Calculated properties

Q: What does r²SCAN give for La4MnOS6 (P63mc)?
A: The phonon contribution to the entropy (T = 50 K) is 53 J/(mol K), the phonon contribution to the entropy (T = 100 K) is 143 J/(mol K), the phonon contribution to the entropy (T = 200 K) is 295 J/(mol K), the phonon contribution to the entropy (T = 298 K) is 402 J/(mol K), the phonon contribution to the entropy (T = 600 K) is 602 J/(mol K) and the phonon contribution to the entropy (T = 1000 K) is 754 J/(mol K).

Q: What does r²SCAN give for VAl10 (Fd-3m)?
A: The phonon contribution to the entropy (T = 50 K) is 11 J/(mol K), the phonon contribution to the entropy (T = 100 K) is 60 J/(mol K), the phonon contribution to the entropy (T = 200 K) is 177 J/(mol K), the phonon contribution to the entropy (T = 298 K) is 267 J/(mol K), the phonon contribution to the entropy (T = 600 K) is 447 J/(mol K) and the phonon contribution to the entropy (T = 1000 K) is 584 J/(mol K).

Task: estimate the r²SCAN result for AgSeF6 (Fm-3m).
Answer: phonon contribution to the entropy (T = 50 K) 40.8 J/(mol K), phonon contribution to the entropy (T = 100 K) 98.4 J/(mol K), phonon contribution to the entropy (T = 200 K) 192.8 J/(mol K), phonon contribution to the entropy (T = 298 K) 260.8 J/(mol K), phonon contribution to the entropy (T = 600 K) 392.0 J/(mol K) and phonon contribution to the entropy (T = 1000 K) 492.0 J/(mol K)

Q: What does r²SCAN+rVV10 give for monoclinic AgCrP₂S₆ (P2/c)?
A: The phonon contribution to the entropy (T = 50 K) is 35 J/(mol K), the phonon contribution to the entropy (T = 100 K) is 92 J/(mol K), the phonon contribution to the entropy (T = 200 K) is 195 J/(mol K), the phonon contribution to the entropy (T = 298 K) is 275 J/(mol K), the phonon contribution to the entropy (T = 600 K) is 434 J/(mol K) and the phonon contribution to the entropy (T = 1000 K) is 557 J/(mol K).

Task: estimate the r²SCAN+rVV10 result for hexagonal AcBr₃ (actinium bromide) (P6₃/m).
Answer: phonon contribution to the entropy (T = 50 K) 30.8 J/(mol K), phonon contribution to the entropy (T = 100 K) 79.2 J/(mol K), phonon contribution to the entropy (T = 200 K) 141.6 J/(mol K), phonon contribution to the entropy (T = 298 K) 180.0 J/(mol K), phonon contribution to the entropy (T = 600 K) 249.2 J/(mol K) and phonon contribution to the entropy (T = 1000 K) 300.0 J/(mol K)

Task: estimate the r²SCAN+U result for monoclinic V₃Si₂O₈ (Pc).
Answer: phonon contribution to the entropy (T = 50 K) 4 J/(mol K), phonon contribution to the entropy (T = 100 K) 26 J/(mol K), phonon contribution to the entropy (T = 200 K) 100 J/(mol K), phonon contribution to the entropy (T = 298 K) 174 J/(mol K), phonon contribution to the entropy (T = 600 K) 354 J/(mol K) and phonon contribution to the entropy (T = 1000 K) 506 J/(mol K)

Q: What does r²SCAN give for KTe3O6F (R-3)?
A: The phonon contribution to the entropy (T = 50 K) is 35 J/(mol K), the phonon contribution to the entropy (T = 100 K) is 96 J/(mol K), the phonon contribution to the entropy (T = 200 K) is 202 J/(mol K), the phonon contribution to the entropy (T = 298 K) is 285 J/(mol K), the phonon contribution to the entropy (T = 600 K) is 455 J/(mol K) and the phonon contribution to the entropy (T = 1000 K) is 590 J/(mol K).

Task: estimate the r²SCAN+U result for triclinic Zr₂MoO₆ (zirconium molybdenum oxide) (P1̄).
Answer: phonon contribution to the entropy (T = 50 K) 5.4 J/(mol K), phonon contribution to the entropy (T = 100 K) 27.0 J/(mol K), phonon contribution to the entropy (T = 200 K) 90.0 J/(mol K), phonon contribution to the entropy (T = 298 K) 150.3 J/(mol K), phonon contribution to the entropy (T = 600 K) 283.5 J/(mol K) and phonon contribution to the entropy (T = 1000 K) 392.4 J/(mol K)

Q: What does r²SCAN+U give for monoclinic SrLaNiRuO₆ (Pc)?
A: The phonon contribution to the entropy (T = 50 K) is 14 J/(mol K), the phonon contribution to the entropy (T = 100 K) is 56 J/(mol K), the phonon contribution to the entropy (T = 200 K) is 144 J/(mol K), the phonon contribution to the entropy (T = 298 K) is 217 J/(mol K), the phonon contribution to the entropy (T = 600 K) is 371 J/(mol K) and the phonon contribution to the entropy (T = 1000 K) is 494 J/(mol K).

Task: estimate the r²SCAN+rVV10 result for CdGaSbS (R3m).
Answer: phonon contribution to the entropy (T = 50 K) 25.2 J/(mol K), phonon contribution to the entropy (T = 100 K) 59.6 J/(mol K), phonon contribution to the entropy (T = 200 K) 113.2 J/(mol K), phonon contribution to the entropy (T = 298 K) 149.2 J/(mol K), phonon contribution to the entropy (T = 600 K) 216.8 J/(mol K) and phonon contribution to the entropy (T = 1000 K) 267.2 J/(mol K)

Q: What does r²SCAN+U give for orthorhombic SrMn₆O₁₁ (strontium manganese oxide) (Cmc2₁)?
A: The phonon contribution to the entropy (T = 50 K) is 14 J/(mol K), the phonon contribution to the entropy (T = 100 K) is 61 J/(mol K), the phonon contribution to the entropy (T = 200 K) is 189 J/(mol K), the phonon contribution to the entropy (T = 298 K) is 310 J/(mol K), the phonon contribution to the entropy (T = 600 K) is 578 J/(mol K) and the phonon contribution to the entropy (T = 1000 K) is 797 J/(mol K).

Task: estimate the r²SCAN+rVV10 result for Sr5Bi3 (P63/mcm).
Answer: phonon contribution to the entropy (T = 50 K) 85.6 J/(mol K), phonon contribution to the entropy (T = 100 K) 191.2 J/(mol K), phonon contribution to the entropy (T = 200 K) 319.2 J/(mol K), phonon contribution to the entropy (T = 298 K) 397.6 J/(mol K), phonon contribution to the entropy (T = 600 K) 535.2 J/(mol K) and phonon contribution to the entropy (T = 1000 K) 637.6 J/(mol K)

Task: estimate the r²SCAN result for monoclinic Ti₃Nb₂C₄ (titanium niobium carbide) (C2/m).
Answer: phonon contribution to the entropy (T = 50 K) 3.6 J/(mol K), phonon contribution to the entropy (T = 100 K) 21.6 J/(mol K), phonon contribution to the entropy (T = 200 K) 79.2 J/(mol K), phonon contribution to the entropy (T = 298 K) 135.9 J/(mol K), phonon contribution to the entropy (T = 600 K) 265.5 J/(mol K) and phonon contribution to the entropy (T = 1000 K) 373.5 J/(mol K)

Task: estimate the r²SCAN result for ThCr2Si2-type YIr₂Si₂.
Answer: phonon contribution to the entropy (T = 50 K) 11.0 J/(mol K), phonon contribution to the entropy (T = 100 K) 42.0 J/(mol K), phonon contribution to the entropy (T = 200 K) 98.0 J/(mol K), phonon contribution to the entropy (T = 298 K) 139.5 J/(mol K), phonon contribution to the entropy (T = 600 K) 221.0 J/(mol K) and phonon contribution to the entropy (T = 1000 K) 283.5 J/(mol K)

Task: estimate the r²SCAN result for hexagonal HfBeSi (hafnium beryllium silicide) (P6₃/mmc).
Answer: phonon contribution to the entropy (T = 50 K) 3.9 J/(mol K), phonon contribution to the entropy (T = 100 K) 15.9 J/(mol K), phonon contribution to the entropy (T = 200 K) 41.1 J/(mol K), phonon contribution to the entropy (T = 298 K) 62.1 J/(mol K), phonon contribution to the entropy (T = 600 K) 107.1 J/(mol K) and phonon contribution to the entropy (T = 1000 K) 143.4 J/(mol K)

Task: estimate the r²SCAN result for tetragonal Ba₂InO₃Br (P4/nmm).
Answer: phonon contribution to the entropy (T = 50 K) 30.1 J/(mol K), phonon contribution to the entropy (T = 100 K) 84.7 J/(mol K), phonon contribution to the entropy (T = 200 K) 170.8 J/(mol K), phonon contribution to the entropy (T = 298 K) 230.3 J/(mol K), phonon contribution to the entropy (T = 600 K) 345.1 J/(mol K) and phonon contribution to the entropy (T = 1000 K) 432.6 J/(mol K)

Q: What does r²SCAN give for monoclinic Ca₂ZrSi₄O₁₂ (P2₁/m)?
A: The phonon contribution to the entropy (T = 50 K) is 19 J/(mol K), the phonon contribution to the entropy (T = 100 K) is 78 J/(mol K), the phonon contribution to the entropy (T = 200 K) is 209 J/(mol K), the phonon contribution to the entropy (T = 298 K) is 321 J/(mol K), the phonon contribution to the entropy (T = 600 K) is 580 J/(mol K) and the phonon contribution to the entropy (T = 1000 K) is 802 J/(mol K).

Q: What does r²SCAN+rVV10 give for monoclinic Mn₂VS₆ (manganese vanadium sulfide) (C2/m)?
A: The phonon contribution to the entropy (T = 50 K) is 14.4 J/(mol K), the phonon contribution to the entropy (T = 100 K) is 56.7 J/(mol K), the phonon contribution to the entropy (T = 200 K) is 151.2 J/(mol K), the phonon contribution to the entropy (T = 298 K) is 225.0 J/(mol K), the phonon contribution to the entropy (T = 600 K) is 371.7 J/(mol K) and the phonon contribution to the entropy (T = 1000 K) is 484.2 J/(mol K).

Task: estimate the r²SCAN result for monoclinic ZrSe₂ (zirconium selenide) (P2₁/m).
Answer: phonon contribution to the entropy (T = 50 K) 11.1 J/(mol K), phonon contribution to the entropy (T = 100 K) 36.6 J/(mol K), phonon contribution to the entropy (T = 200 K) 78.3 J/(mol K), phonon contribution to the entropy (T = 298 K) 105.9 J/(mol K), phonon contribution to the entropy (T = 600 K) 156.9 J/(mol K) and phonon contribution to the entropy (T = 1000 K) 194.7 J/(mol K)

Task: estimate the r²SCAN+rVV10 result for C8H20Cu3N2O14P4 (P-1).
Answer: phonon contribution to the entropy (T = 50 K) 46 J/(mol K), phonon contribution to the entropy (T = 100 K) 148 J/(mol K), phonon contribution to the entropy (T = 200 K) 362 J/(mol K), phonon contribution to the entropy (T = 298 K) 551 J/(mol K), phonon contribution to the entropy (T = 600 K) 1035 J/(mol K) and phonon contribution to the entropy (T = 1000 K) 1510 J/(mol K)

Task: estimate the r²SCAN result for cubic ordered Hg₀.₂₅Zn₀.₇₅S (P4̄3m).
Answer: phonon contribution to the entropy (T = 50 K) 9.8 J/(mol K), phonon contribution to the entropy (T = 100 K) 24.0 J/(mol K), phonon contribution to the entropy (T = 200 K) 48.2 J/(mol K), phonon contribution to the entropy (T = 298 K) 65.6 J/(mol K), phonon contribution to the entropy (T = 600 K) 98.8 J/(mol K) and phonon contribution to the entropy (T = 1000 K) 124.0 J/(mol K)

Task: estimate the r²SCAN result for monoclinic Na₃Mg₂P₅O₁₆ (P2/c).
Answer: phonon contribution to the entropy (T = 50 K) 26 J/(mol K), phonon contribution to the entropy (T = 100 K) 107 J/(mol K), phonon contribution to the entropy (T = 200 K) 283 J/(mol K), phonon contribution to the entropy (T = 298 K) 434 J/(mol K), phonon contribution to the entropy (T = 600 K) 783 J/(mol K) and phonon contribution to the entropy (T = 1000 K) 1082 J/(mol K)

Task: estimate the r²SCAN result for tetragonal CuGa₅Se₈ (copper gallium selenide) (P4̄2m).
Answer: phonon contribution to the entropy (T = 50 K) 66 J/(mol K), phonon contribution to the entropy (T = 100 K) 185 J/(mol K), phonon contribution to the entropy (T = 200 K) 374 J/(mol K), phonon contribution to the entropy (T = 298 K) 503 J/(mol K), phonon contribution to the entropy (T = 600 K) 739 J/(mol K) and phonon contribution to the entropy (T = 1000 K) 916 J/(mol K)

Q: What does r²SCAN give for cubic Y₃Bi₅O₁₂ (yttrium bismuth oxide) (I4̄3m)?
A: The phonon contribution to the entropy (T = 50 K) is 56 J/(mol K), the phonon contribution to the entropy (T = 100 K) is 162 J/(mol K), the phonon contribution to the entropy (T = 200 K) is 356 J/(mol K), the phonon contribution to the entropy (T = 298 K) is 508 J/(mol K), the phonon contribution to the entropy (T = 600 K) is 820 J/(mol K) and the phonon contribution to the entropy (T = 1000 K) is 1068 J/(mol K).